First-principles data

ZnRuTm (Pnma) by isotropic Eliashberg theory in r2SCAN → isotropic Eliashberg T_c 0.0 K
MgZn2-type Ru2Tm by isotropic Eliashberg theory in r2SCAN → isotropic Eliashberg T_c 7.8 K